First-principles data

Compound, Symmetry, Theory, Result
triclinic C₁₆H₁₂ClFO₂S, "P-1, triclinic", r2SCAN+rVV10, ΔE_hull 248 meV atom⁻¹; cohesion energy 5.08 eV/atom; theoretical density 1.65 g cm⁻³
rhombohedral Ba₃LaZnWReO₁₂, "R3m, rhombohedral", r2SCAN meta-GGA, ΔE_hull 61 meV atom⁻¹; cohesion energy 5.90 eV/atom; theoretical density 7.61 g cm⁻³; formation enthalpy with spin-orbit coupling -2.678 eV/atom
triclinic C₁₃H₉Cl₂N₅O₂S, "P-1, triclinic", r2SCAN+rVV10, ΔE_hull 370 meV atom⁻¹; cohesion energy 4.95 eV/atom; theoretical density 1.72 g cm⁻³
RbPbPdF6, Imma, r2SCAN meta-GGA, ΔE_hull 37 meV atom⁻¹; cohesion energy 3.66 eV/atom; theoretical density 5.31 g cm⁻³; formation enthalpy with spin-orbit coupling -2.185 eV/atom